{"compound": "NiGe3", "space_group": "No. 12", "method": "DFT-r2SCAN", "total spin moment [μB/formula unit]": 0.00}
{"compound": "Ir3Pt2B3", "space_group": "R3m", "method": "DFT (LDA)", "total spin moment [μB/formula unit]": 0.00}
{"compound": "SrPd2As2", "space_group": "No. 139", "method": "r2SCAN+rVV10", "total spin moment [μB/formula unit]": 0.00}
{"compound": "CuPt2S4", "space_group": "No. 10", "method": "HSEsol", "total spin moment [μB/formula unit]": 0.00}
{"compound": "ZnCoTe2", "space_group": "P-4m2", "method": "vdW-DF2", "total spin moment [μB/formula unit]": 0.00}
{"compound": "Ba3Ru4Ga12", "space_group": "No. 123", "method": "DFT-r2SCAN", "total spin moment [μB/formula unit]": 0.00}
{"compound": "V4Cu2C", "space_group": "No. 227", "method": "DFT-PBE", "total spin moment [μB/formula unit]": 0.00}
{"compound": "ZnSnN2", "space_group": "P-4m2", "method": "DFT-r2SCAN", "total spin moment [μB/formula unit]": 0.00}
{"compound": "Li2Ca11Mg21Ge2O36", "space_group": "No. 156", "method": "PBE0", "total spin moment [μB/formula unit]": 0.00}
{"compound": "MgGa2SiN4", "space_group": "Pc", "method": "DFT-PBE", "total spin moment [μB/formula unit]": 0.00}
{"compound": "SnMoO4", "space_group": "C2/c", "method": "DFT-r2SCAN", "total spin moment [μB/formula unit]": 0.00}
{"compound": "CoPd5", "space_group": "P-62m", "method": "DFT (LDA)", "total spin moment [μB/formula unit]": 3.86}